First-principles data

tetragonal Al4NP2Sb in P-4m2, No. 115 was studied in PBEsol, where its E_f equals -0.4 eV per atom. Within HSE06, orthorhombic Cs2LiScBi2 in Ibam, No. 72 is found to have a computed smallest valence-to-conduction band separation at the same k-point of 1.45 eV, a computed band gap including spin-orbit coupling of 1.28 eV and a computed lowest direct energy gap with spin–orbit effects of 1.31 eV. Within r²SCAN, hexagonal La10Sn3Te3 in P-62m, No. 189 is found to have an EFG Vzz (Sn) of 6.10 ×10²¹ V/m², a tin electric field gradient (EFG) asymmetry parameter of 0.70, an EFG Vzz (Te) of 2.33 ×10²¹ V/m² and a tellurium electric field gradient (EFG) asymmetry parameter of 0.50. Within r²SCAN+rVV10, monoclinic Re2RuZn2P3 in Pm, No. 6 is found to have a ρ of 10.07 g/cc, an energy above the convex hull of competing phases of 95 meV/atom, a cohesive energy (E_coh) of 4.89 eV per atom and a density of states at the Fermi level of 0.25 per eV per atom. Within r²SCAN, rhombohedral YPd4CuZn2 in R-3m, No. 166 is found to have an interband contribution to ε2 at 0.5 eV of 76, an interband contribution to ε2 at 0.75 eV of 40, an interband contribution to ε2 at 1 eV of 28, an interband contribution to ε2 at 1.25 eV of 24, an interband contribution to ε2 at 1.5 eV of 19 and an interband contribution to ε2 at 2 eV of 14. tetragonal Sc2Ni2In in P4/mbm, No. 127 was studied in r²SCAN, where its magnetic moment equals 0.0 Bohr magnetons per atom. orthorhombic InGa4N5 in Imm2, No. 44 was studied in PET-OMAD-S (machine-learned potential), where its E_f equals -0.5 eV per atom. Within r²SCAN with HSE06 band edges, La on Ca's site in Ca4NiO6 in R-3c (site 18e at 0.37 0 0.25) (remark: further charges may be stable) is found to have a ZPL position for hole capture by a center of charge 0 of 2.11 eV, a relaxation energy E_rel (hole capture, initial charge 0) of 0.73 eV, a mean phonon energy Eph for capture of a hole by the 0 charge state of 55 meV, a lower-bound estimate of the Huang–Rhys parameter S for hole trapping in charge state 0 of 13.1, a classical barrier ΔEb for non-radiative hole capture in the 0 charge state of 0.66 eV and a PL band maximum ħω_max for radiative capture of a VBM hole in charge state 0 of 1.38 eV. Ta2O5 in Cm was studied in r²SCAN, where its B0 equals 148 GPa. Within r²SCAN, tetragonal Sr2CuVO3S in P4/nmm, No. 129 (remark: the magnetic order is undecided) is found to have a maximum on-site magnetic moment of 1.45 μ_B, a magnetisation μ0M of 0.00 T, an unsigned degree of spin polarisation at EF of 0.00 % and a magnetic energy difference ΔE = E_other − EFM (lowest-energy other order) of -1 meV per magnetic atom. the TiN(110)–1L Bi2Se3 interface was studied in r²SCAN+rVV10 (remark: the sheet didn't stay whole), where its work per unit area to rigidly separate the interface equals 2.665 J m-2, its sheet-to-surface distance equals 2.255 Å, its work function Φ of the contact equals 3.077 eV and its VL shift on addition of the two-dimensional layer equals 1.859 eV. Within HSE06, a trigonal In3SbTe2(10-10) slab in P-3m1, No. 164 (7.5 Å thick film) is found to have a computed lowest direct bandgap of 0.632 eV. Within r²SCAN, the (010) surface of DyPdGa2 in Cmcm (ending in Dy over 2 Ga) is found to have an average surface stress (fxx + fyy)/2 (positive in tension) of 0.9 N/m. A neutral aluminum-site vacancy (next to 8 Al, 2 Mo, 1 Ta and 1 Ti) in orthorhombic TiTaMo2Al8 in Imm2, No. 44 (relative to the pure elements, supercell of 36 atoms) was studied in MACE-MPA-0 (machine-learned potential), where its E_f equals 1.3 eV. tetragonal La4Ni3O10 in I4/mmm, No. 139 was studied in r²SCAN, where its ⟨ε2^inter⟩ (λ = 800–2500 nm) equals 4.4, its ⟨σ_abs⟩/V over the 700–1350 nm band for a small sphere in H₂O equals 12.8 μm² per μm³ and its ⟨σ_abs⟩/V over the 400–700 nm band for a small sphere in H₂O equals 11.1 μm² per μm³. Within r²SCAN, triclinic CuZnW2O8 in P1, No. 1 is found to have an effective mass of holes at 15° to the a-axis of 5.4 mₑ and an effective mass of holes in a direction inclined at 13° to [1−1−1] of 13 mₑ. tetragonal NaPb in I4_1/acd, No. 142 was studied in r²SCAN, where its effective mass of conduction electrons within the a–b plane equals 0.25 mₑ and its me*[001] equals 0.29 mₑ. Within r²SCAN+rVV10, monoclinic ZnAs2F8 in C2/c, No. 15 is found to have an energy per unit area required to peel a layer from the bulk of 15.9 meV/Å^2, an exfoliation energy of 42 meV/atom, a depth of the monolayer valence band maximum below the vacuum level of 7.58 eV, an electron affinity of an isolated layer of 2.01 eV and a monolayer thickness between outermost atomic centers of 2.80 Å. orthorhombic Ba4MnGa2S6F4 in Cmce, No. 64 was studied in r²SCAN (remark: without LO-TO splitting), where its highest-frequency Γ mode without LO–TO splitting equals 396 cm-1. Within HSE06, monoclinic PbGe(PO4)2 in C2/m, No. 12 is found to have a computed smallest valence-to-conduction band separation at the same k-point of 6.21 eV, a computed band gap including spin-orbit coupling of 5.50 eV and a computed lowest direct energy gap with spin–orbit effects of 5.59 eV. Within r²SCAN, cubic PtAlSn in F-43m, No. 216 is found to have a colour parameter L* of 62, a CIELAB a* (+ red, − green) of 21, a color parameter b* of -9 and a CIELAB chroma C* of 23. Ag2ZnGa2 in P-3m1 was studied in r²SCAN, where its minimum optical phonon frequency ω_min at the Γ point (imaginary modes negative) equals 43.09 cm-1. tetragonal Mg8Pt in I4/mmm, No. 139 was studied in r²SCAN, where its colour parameter L* equals 92, its CIELAB a* (+ red, − green) equals -1, its color parameter b* equals 0.00 and its CIELAB chroma C* equals 1. Within HSE06, monoclinic MnAsO4 in Cc, No. 9 is found to have a magnitude of the largest Mn magnetic moment within atomic spheres of 3.36 μ_B. a NaCl-type NpAs(001) slab (8.6 Å thick film) was studied in PBEsol+SOC, where its mean density of states in a window of roughly ±0.2 eV centred on EF equals 3.046 states/eV per atom, its largest local magnetic moment (spin contribution) equals 3.246 μ_B and its maximum absolute local orbital moment equals 3.872 μ_B. trigonal Sc2HfN3 in P-3m1, No. 164 was studied in PBEsol, where its minimum optical phonon frequency ω_min at the Γ point (imaginary modes negative) equals 142.1 cm-1, its ρph(300 K) in the ab plane equals 11.24 μΩ-cm, its phonon-induced electrical resistivity in the c direction at 300 K equals 15.22 μΩ-cm, its λe-ph equals 0.341 and its mean free path of electrons at 300 K equals 12.40 nm. Electrons in the conduction band of cubic ZnO in F-43m, No. 216 was studied in PBEsol on HSE06 bands, where its maximum phonon energy equals 71 meV. Within r²SCAN, tetragonal WPtAu in P4/nmm, No. 129 is found to have a minimum tungsten–platinum bond distance d_min of 2.71 Å and an Au–Au nearest-neighbor distance of 2.79 Å. Valence-band holes in tetragonal AgCuCdGeSe4 in I-4, No. 82 was studied in HSE06+SOC, where its S at carrier concentration 1e+18 cm⁻³ and T = 600 K equals 611 μV K⁻¹, its S at carrier concentration 1e+19 cm⁻³ and T = 600 K equals 415 μV K⁻¹, its S at carrier concentration 1e+20 cm⁻³ and T = 600 K equals 234 μV K⁻¹ and its S at carrier concentration 1e+21 cm⁻³ and T = 600 K equals 105 μV K⁻¹. Within r²SCAN, tetragonal VGaAsO in P4/nmm, No. 129 is found to have a B0 of 74 GPa. rhombohedral AlB4N3As2 in R3m, No. 160 was studied in PET-MAD-S 1.6 (machine-learned potential), where its minimum optical phonon frequency ω_min at the Γ point (imaginary modes negative) equals 92.07 cm-1. Within HSE06, triclinic C14H14Cl2FeN3O3 in P-1, No. 2 is found to have a computed electronic band gap of 3.4 eV.